DFT results

HfTiMnRu (F-43m) | r²SCAN | Hf local moment: -0.18 μ_B | Ti local moment: -0.61 μ_B | Mn local moment: 1.67 μ_B | Ru local moment: 0.18 μ_B
PdRhZr (Cm, No. 8) | r²SCAN | Re(ε) at 633 nm: 6.8 | Im(ε) at 633 nm: 26
Yb2Ba3O5Te (P4/mmm, No. 123) | HSE | calculated minimum direct energy gap: 3.01 eV
RhLaSe3 (Pnma, No. 62) | r2SCAN's bands fitted to HSE06's (with spin-orbit coupling) | HSE06+SOC band gap of the bands used: 0.65 eV
In2Ba3P4 (C2/c, No. 15) | r2SCAN+rVV10 (remark: without LO-TO splitting) | maximum zone-center phonon frequency (no LO-TO splitting): 322 cm⁻¹
Ga2SiTe (I-42d, No. 122) | HSE06 + SOC | relaxation-time-normalized electrical conductivity of the undoped crystal at 900 K: 0.0034 ×10¹⁸ per Ω m s
Ga2Cs2As2O (C2/m, No. 12) | r2SCAN+rVV10 | As a-axis RMS displacement at 298 K: 0.093 Å | √⟨u_b²⟩ of As at 298 K: 0.098 Å | rms vibrational amplitude of arsenic in the c direction at 298 K: 0.100 Å | O a-axis RMS displacement at 298 K: 0.083 Å | √⟨u_b²⟩ of O at 298 K: 0.147 Å | rms vibrational amplitude of oxygen in the c direction at 298 K: 0.153 Å
TcTi (Pm-3m, No. 221) | r²SCAN | slope of ω(P) for the highest-energy phonon: 2.1 cm-1/GPa | Grüneisen constant of the highest-frequency vibration: 1.64 | lowest mode Grüneisen parameter γi, excluding modes below 50 cm-1: 1.64 | bulk modulus B: 215 GPa
In3O3N (R-3m, No. 166) | r²SCAN | net magnetization: 0.00 μB/atom
BaNiSn3 (I4mm) | r²SCAN | Ba RMS displacement per axis at 0 K: 0.039 Å | Ni RMS displacement per axis at 0 K: 0.046 Å | Sn RMS displacement per axis at 0 K: 0.039 Å
sigma-AlTa2 (P42/mnm, No. 136) | HSE | formation energy from the elements: -0.33 eV atom⁻¹; vs expt.: formation enthalpy = -34.2 kJ/mol (298 K, Knudsen effusion mass spectrometry)
Cs2BeCl4 (Pnma) | r2SCAN+rVV10 | bulk-to-shear modulus ratio: 1.86 | P-wave velocity VP: 3.06 km s⁻¹ | sound velocity vT (shear mode): 1.71 km s⁻¹ | mean sound velocity vm: 1.91 km s⁻¹ | T_Debye: 183 K | minimum phonon thermal conductivity: 0.38 W m-1 K-1